First-principles data

zinc metatitanate (Cmc2₁) by r2SCAN+rVV10 => unit cell volume 208.8 Å³, number of formula units Z 4
Lu₂HfC₂ (Immm) by GAM => volume of the unit cell 171.5 Å³, number of atoms in the cell 10, volume per atom 17.15 Å³
Sn₂GeBr₅ (P3̄m1) by r2SCAN+rVV10 => volume of the unit cell 525.3 Å³, number of formula units Z 2
BaMg₂₇B₄₈ (P6̄2m) by DFT (r2SCAN) => volume of the unit cell 849.7 Å³, number of atoms in the cell 76
IrAl3 (P-3m1) by PET-OMat-S (machine-learned potential) => unit cell volume (Z = 1) 62.31 Å³
NiCoOF₃ (Pmn2₁) by r2SCAN+U => conventional cell volume 129.2 Å³, number of atoms in the cell 12
Ti₂CTe₂ (Fmmm) by optB88-vdW => unit cell volume 466.0 Å³, number of formula units Z 4, volume per atom 23.30 Å³
NaCrPO₄ (P1̄) by r2SCAN+U+rVV10 => volume of the conventional unit cell 164.8 Å³, number of formula units Z 2
8-MnP4 (C2/c) by DFT (r2SCAN) => unit cell volume 1154 Å³, number of atoms in the cell 80
L12 uranium trialuminide by DFT (PBEsol) => unit-cell volume 75.00 Å³, number of formula units Z 1
BaTa2P2 (I4/mmm) by DFT (r2SCAN) => cell volume 220.8 Å³, number of formula units Z 2
ordered Mg₀.₇₅Zn₀.₂₅Se (P4̄3m) by DFT (r2SCAN) => cell volume V 203.1 Å³, number of atoms in the cell 8